Within r²SCAN+U, orthorhombic erbium chromite (at 600 K) is found to have a frequency below which heat is carried (50%) of 64 cm-1 and a frequency below which heat is carried (90%) of 274 cm-1.